DFT results

1. La$_2$Sb$_2$O$_7$ (Fd$\bar{3}$m, #227): DFT-r2SCAN total magnetic moment per atom 0.00 Bohr magnetons per atom
2. Ho2Au (Pnma): DFT-r2SCAN C$_{44}$ 35.8 GPa, C$_{55}$ 12.8 GPa, C$_{66}$ 34.9 GPa
3. orthorhombic perovskite barium hafnium sulfide: DFT-r2SCAN density of states effective mass for electrons 0.70 mₑ, N$_c$ at 300 K 1.5e+19 cm⁻³, energy offset of the second conduction band from the first 0.08 eV, effective hole mass 0.75 mₑ, hole DOS mass m$_{dh}$ 0.84 mₑ, N$_v$ at 300 K 1.9e+19 cm⁻³
4. Sr$_2$BiScO$_6$ (P2$_1$/c, #14), conduction electrons: HSE06 with spin–orbit coupling thermoelectric power at 600 K and a carrier density of 1e+18 cm⁻³ -618 μV K⁻¹, thermoelectric power at 600 K and a carrier density of 1e+19 cm⁻³ -421 μV K⁻¹, thermoelectric power at 600 K and a carrier density of 1e+20 cm⁻³ -234 μV K⁻¹, thermoelectric power at 600 K and a carrier density of 1e+21 cm⁻³ -90 μV K⁻¹
5. Mg3P2 (Ia-3): derived from DFT (r2SCAN) r2SCAN mean-field band gap underlying one-shot GW 1.97 eV
6. LaCeBeN3 (P21/m): DFT-r2SCAN effective mass of electrons 0.95 mₑ
7. RaSrMn$_2$O$_6$ (P6$_3$/mmc, #194): r2SCAN+U average volume per atom 12.6 Å^3/atom
8. PrZn$_2$Al$_2$ (I4/mmm, #139): DFT-r2SCAN average interband dielectric loss factor ε″ over the 800–2500 nm band 31
9. Ce$_2$AlVO$_6$ (P2$_1$/c, #14): r2SCAN+U ΔH$_f$ -3.46 eV per atom
10. LaPdAl$_2$ (Cmcm, #63): DFT-r2SCAN theoretical VBM–CBM gap 0.00 eV
11. Pb$_2$SnSTe$_2$ (P3m1, #156), (0001) biaxial strain, ε = -1.6%: DFT-r2SCAN (remark: without LO-TO splitting) highest phonon wavenumber at q = 0 (without LO–TO splitting) 180 cm⁻¹
12. Rb$_2$HPO$_4$·2H$_2$O (P2$_1$/c, #14): DFT-r2SCAN total (electronic + ionic) dielectric constant 7.1
13. C$_8$H$_9$F$_8$N$_4$NiSb (P4/nmm, #129): r2SCAN+rVV10 E$_{hull}$ 199 meV per atom, E$_{coh}$ 4.61 eV per atom, crystal density 2.68 g/cm³, formation energy per atom including spin-orbit coupling -0.849 eV per atom
14. RbClO4 (Pnma): DFT-r2SCAN electron effective mass along c 0.57 mₑ, b-axis electron effective mass 0.57 mₑ, electron effective mass along [100] 0.59 mₑ
15. P4$_2$/mnm tin dioxide (100)/Pmc2$_1$ ScAlN$_2$(010) [wurtzite (10-10)] interface: r2SCAN+rVV10 ideal work of separation (W$_{sep}$) 3.08 J m-2, shortest interfacial contact distance 2.16 Å, interface dipole barrier 3.20 eV
16. CuAuSn (I4/mmm, #139): DFT-PBEsol lowest zone-center optical phonon frequency (negative if imaginary) 39.18 cm⁻¹
17. Ac$_3$Ni$_2$ScO$_9$ (P$\bar{3}$m1, #164): r2SCAN+U total magnetic moment per atom 0.13 Bohr magnetons per atom
18. AgInW2O8 (P2/c), interstitial H: r2SCAN with HSE06 band edges unpaired electron count at charge +1 0.00, unpaired electron count at charge 0 1, unpaired electron count at charge -1 0.00
19. Cd$_3$PCl$_3$ (P$\bar{3}$m1, #164): r2SCAN+rVV10 basal-plane hole effective mass 16 mₑ
20. YbNi4P2 (P42/mnm): DFT-r2SCAN ρλ product along the least favorable axis 15.0 ×10⁻¹⁶ Ω m²
21. TiMo$_2$ (Fd$\bar{3}$m, #227): EAM (force field) bulk modulus B 161 GPa
22. LiTiI4 (P2/m): r2SCAN with spin–orbit coupling Ti orbital moment for magnetization along [1 0 0.63] 0.034 μB, Ti orbital moment for magnetization along [−0.56 0 1] -0.046 μB
23. delafossite-type copper tantalum nitride: r2SCAN with spin–orbit coupling (remark: The undoped crystal's own electrons and holes change the coefficient by 10 μV/K or more up to 10¹⁸ per cm³ at 600 K and up to 10¹⁹ at 900 K, and the second set's often at heavier doping and lower temperature too. Those values hang on the gap, and on giving electrons and holes the same relaxation time. r2SCAN usually makes a gap too narrow. HSE06 gives these bands a gap of 1.45 eV) S (undoped, 600 K) -63 μV K⁻¹, S (undoped, 900 K) -97 μV K⁻¹
24. TiBr$_2$I$_2$ (Cmmm, #65): MS-B86bl theoretical VBM–CBM gap 0.61 eV